Computed values

formula	symmetry	method	remark	highest polar LO phonon frequency [cm^-1]
Nd₃S₂Br₅	Pnma, no. 62	r2SCAN and r2SCAN+rVV10	-	325
AgInF₄	P2₁/c, no. 14	r²SCAN	-	555
TlAgS	Pnma, no. 62	r²SCAN	-	265
BaAg₂GeS₄	I-42m, no. 121	r²SCAN	has imaginary modes	409